Simulation summary

Crystal & Space group & expt. & Method & Result \\
\hline
(C₆H₂O₂Cl₂)(Cl₂) & P1̄, #2 & - & r²SCAN+D4 & mass density 1.94 g cm⁻³; E_compound − E_competing phases 310 meV per atom \\
ORbTl & C2/m, #12 & - & r²SCAN+rVV10 & mass density 6.83 g cm⁻³; atomisation energy per atom 3.12 eV atom⁻¹ \\
AgErTe₂ & P4̄2₁m, #113 & density 7.6 g/cm³ (tetragonal, AgGdTe2 type, single crystal, X-ray) & r²SCAN+rVV10 & mass density 7.68 g cm⁻³; E_compound − E_competing phases 1 meV per atom \\
MnO₄S & Pmn2₁, #31 & MnO4S (α, Cmcm): density 3.46 g/cm³ (X-ray density, from lattice constants) & r²SCAN+U & mass density 3.41 g cm⁻³; E_compound − E_competing phases 10 meV per atom \\
LaO₉W₃ & P4/mmm, #123 & - & DFT (r2SCAN) & mass density 7.89 g cm⁻³; E_compound − E_competing phases 68 meV per atom; atomisation energy per atom 6.65 eV atom⁻¹; D(E_F) 0.22 per eV per atom \\
AuSc₂ & Pnma, #62 & - & DFT (r2SCAN) & mass density 7.47 g cm⁻³; atomisation energy per atom 4.54 eV atom⁻¹; D(E_F) 0.57 per eV per atom \\
CuScSe₂ & P3m1, #156 & CuScSe2 (trigonal, P-3): density 5.39 g/cm³ (X-ray) & DFT (r2SCAN) & mass density 5.29 g cm⁻³; E_compound − E_competing phases 12 meV per atom; atomisation energy per atom 4.53 eV atom⁻¹ \\
ScAlMoO6 & Pbcn & - & r²SCAN+U & mass density 4.66 g cm⁻³; E_compound − E_competing phases 70 meV per atom \\